First-principles data

1. HgCd3S4 (space group P-43m), F on S's site: r²SCAN+rVV10 with HSE06 band edges (remark: further charges may be stable) transition level (+/-) above E$_v$ 1.57 eV, transition level (+/-) below E$_c$ 0.10 eV